Computed values

| Compound | Space group | System | Theory | Result |
|---|---|---|---|---|
| rhombohedral Al4InAs4Sb | R3m, no. 160 | +1% (0001) biaxial strain | DFT-HSE06 | calculated VBM–CBM gap 1.28 eV |
| orthorhombic NpAuFrTe3 | Cmcm, no. 63 | - | r²SCAN+rVV10 | conduction-band density-of-states effective mass 7.6 m_e; N_C (300 K) 5.2e+20 cm^-3; energy separation to the next conduction band of the same spin 0.00 eV; hole effective mass 1.2 m_e; density-of-states mass m_d* for holes 3.1 m_e; effective density of states at the valence band edge at room temperature 1.4e+20 cm^-3 |